Computed values

AM05 gives zincblende CuF a magnetic moment per formula unit of 0.00 μB.

r²SCAN+rVV10 predicts that Sn<sub>3</sub>I<sub>4</sub>Br<sub>2</sub> in Fdd2 has a magnetic moment per formula unit of 0.00 μB.

r2SCAN gives ScCoRu in P4122 a magnetic moment per formula unit of 1.49 μB.

PW91 gives Mn<sub>2</sub>CoAuP<sub>2</sub> in Pmn2<sub>1</sub> (remark: another spin order may be lower) a magnetic moment per formula unit of 7.30 μB.

r2SCAN gives V<sub>6</sub>RuSi in Pm-3 a magnetic moment per formula unit of 0.00 μB.

r2SCAN predicts that Na<sub>3</sub>AgCdOF<sub>4</sub> in P4mm has a magnetic moment per formula unit of 0.00 μB.

r²SCAN+rVV10 predicts that GeBr<sub>4</sub> in I-43m has a magnetic moment per formula unit of 0.00 μB.

r²SCAN+rVV10 gives Ni3CoV4Te8 in Pm (remark: the magnetic order is undecided) a magnetic moment per formula unit of 0.00 μB.